Simulation summary

## Ba4Mg4CuAg3 [I4mm]
r²SCAN+SOC results
remark: doubtful: it includes the strain energy of another functional's geometry
enthalpy of mixing ΔH_mix from the P4/nmm end members BaMgCu and BaMgAg: 3.038 meV per atom